Simulation summary

With r²SCAN+rVV10, we obtain for BaCaPtAl (space group R3m) a number of electrons in occupied 5p states per Ba atom of 6.0, an occupied Ba 5p band centre relative to E<sub>F</sub> of -14.21 eV, a number of electrons in occupied 5d states per Pt atom of 9.3, an occupied Pt 5d band centre relative to E<sub>F</sub> of -3.54 eV, a number of electrons in occupied 3p states per Al atom of 2.6 and an occupied Al 3p band centre relative to E<sub>F</sub> of -2.57 eV. Calculations on Ti<sub>6</sub>MoBi<sub>2</sub> (space group P-62m) with r2SCAN yield a plasma frequency of 1.61 eV, a Fermi velocity v<sub>F</sub> (rms) of 1.60 ×10⁵ m/s, a resistivity–mean free path product (ρλ) of 33.3 ×10⁻¹⁶ Ω m², a min. plasma freq. of 1.41 eV, a largest principal plasma frequency of 1.94 eV and a best-axis ρλ of 24.9 ×10⁻¹⁶ Ω m². Calculations on TaW (space group Cm) with r2SCAN yield a shear modulus μ of 84.6 GPa, a tensile modulus of 228 GPa, a lateral contraction ratio ν of 0.35, a density of 18 g/cm³, a bulk modulus (K) of 254 GPa and a universal anisotropy of 0.10. Calculations on H<sub>4</sub>GeNCl<sub>3</sub> (space group R3) (0.5 GPa) with r²SCAN+D3(BJ) (remark: without LO-TO splitting) yield a top zone-centre optical mode of 3414 cm^-1. Calculations on a nitrogen-site vacancy in Al<sub>7</sub>BN<sub>8</sub> (space group Cm) (2a (0.42, 0, 0.67)) with r²SCAN with HSE06 band edges yield a (3+/2+) defect level above the top of the valence band of 0.81 eV, a (2+/+) defect level above the top of the valence band of 1.21 eV, a (2+/+) defect level below the bottom of the conduction band of 3.87 eV, a (+/0) defect level above the top of the valence band of 4.17 eV and a (+/0) defect level below the bottom of the conduction band of 0.92 eV. Calculations on La<sub>3</sub>CuN (space group Pnma) with r2SCAN yield a (ρλ)_max (worst transport axis) of 34.1 ×10⁻¹⁶ Ω m². With HSE06, we obtain for C5H9N3 (space group P212121) a calculated band gap E<sub>g</sub> of 5.11 eV. Calculations on CuNiP<sub>2</sub>O<sub>7</sub> (space group C2) with r²SCAN+U yield an average self-force constant of Cu of 148 N/m, an average self-force constant of Ni of 206 N/m, an average self-force constant of P of 991 N/m and an average self-force constant of O of 369 N/m.